Calculated properties

Compound; Symmetry; Case; Functional; Result
AgNiCa2N; #123; -; r²SCAN; heat of formation -0.55 eV/atom
CuPN2; #122; substitutional zinc on the copper site (Zn_{Cu}); DD-RSH-CAM; "(0/+1) defect level above the top of the valence band 4.08 eV; (0/+1) defect level below the bottom of the conduction band 0.05 eV"